Calculated properties

Q: What does GGA-PBEsol give for LaBi₂O₄Br [No. 123] (+0.8% strain applied along the [100] axis)?
A: The static dielectric constant is 32.9.

Task: estimate the r2SCAN+U and HSE06 result for NbVF₆ [No. 2].
Answer: static dielectric constant 5.4

Q: What does r2SCAN meta-GGA give for MgTiSiO₅ [No. 9]?
A: The static dielectric constant is 39.9.

Task: estimate the r2SCAN meta-GGA result for SrBiAsO6 [P312].
Answer: static dielectric constant 11.0

Task: estimate the r2SCAN meta-GGA result for Ca₅As₃F [No. 140].
Answer: static dielectric constant 25.2

Q: What does r2SCAN meta-GGA give for NaBrF2 [P63/mmc] (-1.5% uniaxial strain along [0001], other dimensions held)?
A: The static dielectric constant is 6.1.

Q: What does GGA-PBEsol give for BeZnTe₂ [No. 115]?
A: The static dielectric constant is 10.1.

Task: estimate the r2SCAN meta-GGA result for MgSc₂ZrN₄ [No. 121].
Answer: static dielectric constant 11.6

Q: What does r2SCAN meta-GGA give for MgCd₂HgS₄ [No. 121] ((001) biaxial strain, ε = +0.5%)?
A: The static dielectric constant is 10.3.

Task: estimate the r2SCAN meta-GGA result for LiTiRhPb [No. 216] (at 5 GPa).
Answer: static dielectric constant 32.5

Task: estimate the r2SCAN and r2SCAN+rVV10 result for Rb₂ZnP₂Se₆ [No. 2].
Answer: static dielectric constant 7.5

Q: What does r2SCAN and r2SCAN+rVV10 give for BaCaCdSb₂ [No. 36]?
A: The static dielectric constant is 17.7.